First-principles data

According to r²SCAN+rVV10, InSc3N3Sb in P3m1 has a unit cell volume (Z = 1) of 150.1 Å³.